First-principles data

AuCaP in P63/mmc by DFT-r2SCAN => cell volume 124.8 Å³, number of formula units Z 2
FeIr2Sn3 in Cmmm by MACE-MPA-0 (machine-learned potential) => unit cell volume 232.2 Å³, number of formula units Z 2, volume per atom 19.35 Å³